At the DFT (PBEsol) level, GaSnO₃ (space group P-31m) (along: 0 0 1) shows a theoretical tensile strength of 9.5 GPa.